Computed values

formula, space group, method, remark, result
La2Si2O7, P21/c, DFT-r2SCAN, -, elastic constant (C11) 131 GPa; elastic constant (C12) 102 GPa; elastic constant (C13) 80.0 GPa; elastic constant (C22) 243 GPa; elastic constant (C23) 99.8 GPa; elastic constant (C33) 166 GPa
Pd6Mg2BP, P-1, DFT-r2SCAN, -, elastic constant (C45) 2.2 GPa; elastic constant (C46) -3.0 GPa; elastic constant (C56) -12.7 GPa
Ba3Zn2Al4, C2/m, DFT-r2SCAN, -, elastic constant (C44) 27.8 GPa; elastic constant (C55) 11.3 GPa; elastic constant (C66) 23.7 GPa; elastic constant (C15) -2.9 GPa; elastic constant (C25) 2.2 GPa; elastic constant (C35) 1.0 GPa
AgSiF5, C2/c, DFT-r2SCAN, -, elastic constant (C11) 82.2 GPa; elastic constant (C12) 23.7 GPa; elastic constant (C13) 60.2 GPa; elastic constant (C22) 39.6 GPa; elastic constant (C23) 29.0 GPa; elastic constant (C33) 90.1 GPa
EuN3O9, P21/c, r²SCAN+rVV10, -, elastic constant (C46) -1.0 GPa
Pd7HfAs2, I4/mmm, DFT-r2SCAN, -, elastic constant (C11) 210 GPa; elastic constant (C12) 134 GPa; elastic constant (C13) 147 GPa; elastic constant (C33) 187 GPa; elastic constant (C44) 65.5 GPa; elastic constant (C66) 43.1 GPa
AuAsTe, Cm, r²SCAN+rVV10, -, elastic constant (C46) -1.8 GPa
C2H7GdO8S, P-1, r²SCAN+rVV10, -, elastic constant (C11) 123 GPa; elastic constant (C12) 25.5 GPa; elastic constant (C13) 42.7 GPa; elastic constant (C22) 107 GPa; elastic constant (C23) 28.7 GPa; elastic constant (C33) 70.3 GPa
ZnIrTa, Cmcm, DFT-r2SCAN, -, elastic constant (C11) 358 GPa; elastic constant (C12) 183 GPa; elastic constant (C13) 154 GPa; elastic constant (C22) 273 GPa; elastic constant (C23) 193 GPa; elastic constant (C33) 353 GPa
CuPd3Y3, Imm2, DFT-r2SCAN, -, elastic constant (C44) 27.0 GPa; elastic constant (C55) 21.2 GPa; elastic constant (C66) 40.4 GPa
BiPt9Mg2, P4/mmm, DFT-r2SCAN, -, elastic constant (C11) 278 GPa; elastic constant (C12) 167 GPa; elastic constant (C13) 158 GPa; elastic constant (C33) 266 GPa; elastic constant (C44) 65.2 GPa; elastic constant (C66) 96.6 GPa
BPSe4, I222, r²SCAN+rVV10, elastically unstable, elastic constant (C11) 144 GPa; elastic constant (C12) -1.2 GPa; elastic constant (C13) 5.3 GPa; elastic constant (C22) 17.8 GPa; elastic constant (C23) 10.9 GPa; elastic constant (C33) 17.4 GPa